Simulation summary

Q: What does r2SCAN give for a neutral interstitial Cu atom in ZnK2Te2 (space group No. 15) (calculated in a cell of 30 atoms)?
A: The largest shift of a host atom is 0.471 Å.

Q: What does r2SCAN give for a neutral In interstitial in In3Co2Zr3 (space group No. 157) (calculated in a cell of 24 atoms)?
A: The largest shift of a host atom is 2.498 Å.

Q: What does r2SCAN give for a neutral N interstitial in Pd9Au2Zn (space group P4/mmm) (24-atom cell)?
A: The largest shift of a host atom is 0.063 Å.

Task: estimate the r2SCAN result for a neutral F interstitial in Cd4Hg2S5Te (space group C222) (24-atom cell).
Answer: largest shift of a host atom 0.182 Å

Task: estimate the r2SCAN result for a neutral Au interstitial in AgAu2 (space group No. 141) (calculated in a cell of 24 atoms).
Answer: largest shift of a host atom 1.092 Å

Task: estimate the r2SCAN result for a neutral vacant Cu site in Cu2MoTi5 (space group No. 139) (calculated in a cell of 32 atoms).
Answer: largest shift of a host atom 0.147 Å

Q: What does r2SCAN give for a neutral interstitial He atom in FeHf2Si2 (space group No. 12) (calculated in a cell of 30 atoms)?
A: The largest shift of a host atom is 0.131 Å.

Q: What does r2SCAN give for a neutral Cr interstitial in CrRbSe2 (space group No. 166) (calculated in a cell of 28 atoms)?
A: The largest shift of a host atom is 0.854 Å.